* MnP-type platinum monogermanide: DFT-r2SCAN unit cell volume (Z = 4) 131.4 Å³
* LaAg4 (space group I4/mmm): PET-OMat-S (machine-learned potential) unit-cell volume (Z = 2) 223.8 Å³, volume per atom 22.38 Å³
* SrSnSe2 (space group P4/mmm): r2SCAN+rVV10 volume of the unit cell (4 atoms) 114.8 Å³, volume per atom 28.70 Å³
* RbCuWO4 (space group I-4): AM05 unit cell volume (14 atoms) 273.5 Å³, volume per atom 19.54 Å³
* MgPrSn (space group Pnma): DFT-r2SCAN volume of the conventional unit cell (12 atoms) 329.3 Å³
* C4H6F4Li2N2O11S4 (space group P-1): r2SCAN+rVV10 unit cell volume (Z = 2) 782.1 Å³, volume per atom 11.85 Å³
* pyrochlore scandium disilicate: rSCAN unit cell volume 799.7 Å³, number of formula units Z 8, volume per atom 9.087 Å³
* Lu4Sb3Se (space group Pmm2): DFT-PBEsol conventional cell volume 211.9 Å³, number of atoms in the cell 8
* tetradymite-type Sb2SeTe2 (space group R-3m): r2SCAN+rVV10 unit cell volume (hexagonal axes, Z = 3) 465.8 Å³, volume per atom 31.05 Å³
* CsCdSbCl6 (space group P312): PET-OMat-S (machine-learned potential) unit-cell volume 330.8 Å³, number of atoms in the cell 9
* Al5V (space group P6322): DFT-PBEsol volume of the unit cell (Z = 2) 180.3 Å³
* osmium diboride (space group P63/mmc): DFT-r2SCAN volume of the unit cell (6 atoms) 54.24 Å³
* Co3Ge2Mn3Si (space group P-62m): DFT-r2SCAN unit cell volume (9 atoms) 114.8 Å³, volume per atom 12.75 Å³
* Na3NbS4 (space group I-42m): DFT-r2SCAN unit cell volume (16 atoms) 450.6 Å³
* thortveitite-type Cd2As2O7 (space group C2/m): DFT-PBEsol volume of the conventional unit cell (Z = 2) 301.9 Å³
* CsCl-type OsZr: SCAN volume of the unit cell 34.58 Å³, number of formula units Z 1
* Ce2Cs3S6Tb (space group C2/m): r2SCAN+rVV10 cell volume (24 atoms) 734.2 Å³
* bcc Ar (space group Im-3m): HSE06+D3 (remark: doubtful: two programs disagree under rVV10) cell volume 86.48 Å³, number of atoms in the cell 2
* AuCuSn2 (space group P3m1): DFT-r2SCAN volume of the unit cell (Z = 3) 248.9 Å³, volume per atom 20.75 Å³
* Ge2NiRu (space group P21): PET-OMat-S (machine-learned potential) unit cell volume (Z = 2) 110.2 Å³
* Al5HfNi2 (space group I4/mmm): SG4 volume of the conventional unit cell (16 atoms) 228.2 Å³
* B3CrV (space group Cmcm): DFT-r2SCAN unit cell volume 164.2 Å³, number of formula units Z 4
* AlBN2 (space group R3m): DFT-HSE06 unit cell volume (hexagonal axes, 12 atoms) 97.53 Å³
* AlC2CsOS5 (space group P1): DFT-PBEsol cell volume 213.8 Å³, number of formula units Z 1, volume per atom 21.38 Å³
* IrMg2Ni (space group Fm-3m): DFT-r2SCAN volume of the unit cell (16 atoms) 227.5 Å³
* Ag2S3 (space group Fdd2): MACE-MPA-0 (machine-learned potential) unit cell volume (40 atoms) 996.0 Å³
* Rb2KPuO5 (space group Immm): DFT-r2SCAN cell volume V (Z = 2) 345.2 Å³
* CoAsO4 (space group Imma): DFT-HSE06 unit cell volume 248.0 Å³, number of atoms in the cell 24
* GeN4Si2 (space group Pm): PET-OMat-S+D3(BJ) (machine-learned potential) volume of the unit cell (14 atoms) 155.2 Å³
* xenon dichloride (space group I4/mmm): rVV10 volume of the unit cell (Z = 2) 237.0 Å³
* CrGaRuV (space group F-43m): DFT-PBEsol (remark: doubtful) cell volume (Z = 4) 209.0 Å³
* In2Ni3Sn (space group P6/mmm): AM05 volume of the unit cell 100.2 Å³, number of atoms in the cell 6